With PBEsol, we obtain for MgHgS2 (P-4m2) (-3% uniaxial strain along [001]) a strain averaged over the two transverse directions of 1.207 %.
Calculations on Re3OsN (P-6m2) with r²SCAN yield a volumetric mass density of 20.14 g/cc, an E_hull (compound itself excluded from the hull) of 27 meV/atom, an atomisation energy per atom of 7.18 eV/atom and a N(EF) of 0.43 per eV per atom.
With r²SCAN, we obtain for BaPbMn2O6 (P63mc) a largest atomic magnetic moment of 2.41 μB, a magnetization of 0.00 T and an energetic preference for ferromagnetism over the lowest-lying alternative ordering of -80.9 meV per magnetic atom.
Calculations on 3C-SiC (F-43m) (uniaxial ε_[110] = +2%, ε⊥ = 0) with PBEsol yield a hole effective mass (harmonic mean over directions) of 0.489 m₀, an energy difference ΔE with respect to the unstrained lattice of 6.116 meV/atom and a uniaxial stress (tension positive) of 9.608 GPa. Experimentally, unstrained SiC (3C, F-43m) has a hole mass of 0.45 m_e.
Calculations on ScOF (Cmcm) with r2SCAN+D4 yield a volumetric mass density of 3.12 g/cc and an E_hull (compound itself excluded from the hull) of 118 meV/atom.
With HSE06@PBE, we obtain for AlB3N4 (P-43m) a calculated band-gap energy of 5.0 eV.
With PBEsol, we obtain for Sb substituting for Si (site 3 of 3) in MoSi3C4 (P3m1) (1 in 12) a substitutional energy of 3.2 eV.
With PBE+D3, we obtain for Ca2AsCl (P3m1) a V/N of 30 Å3/atom.
Calculations on Hf2NiPt (P21/m) (non-spin-polarized) with r²SCAN yield a ΔEf of -0.9 eV/atom.
With HSE06+D3, we obtain for CNI (R3m) a V/N of 25 Å3/atom.
Calculations on PbBrCl (P3m1) with rev-vdW-DF2 yield a ΔEf of -1.1 eV/atom.
With r²SCAN, we obtain for hexagonal TiB2 an electronic DOS in a window of about ±0.4 eV centered on the Fermi energy of 0.127 states/eV per atom.
With LDA, we obtain for rock-salt LaP (Fm-3m) (remark: without LO-TO splitting) a highest-frequency Γ mode without LO–TO splitting of 176 cm⁻¹.
With rigid-ion Morse (force field), we obtain for rock-salt CaO (Fm-3m) (+3.6% biaxial strain in the (001) plane) an energy difference ΔE with respect to the unstrained lattice of 27.71 meV/atom and a mean in-plane normal stress in the tension-positive convention of 8.102 GPa.
With a calculation of effective masses (r2SCAN on HSE06's structure, without spin-orbit coupling), we obtain for YSnSbO6 (P321) a mh* along the lightest direction of 8.05 m₀, a hole effective mass in the heaviest direction of 15.79 m₀, a VB1–VB2 splitting at the VBM of 0.06 eV, a smallest splitting between the lowest and next conduction bands near the conduction band minimum of 1.88 eV, a minimum splitting between the top two valence bands near the VBM of 0.00 eV and an energy separation between the CBM and the opposite-spin conduction band edge of 0.00 eV.
Calculations on AgAu3S2 (R-3m) with HSE06 yield a calculated minimum direct energy gap of 2.49 eV.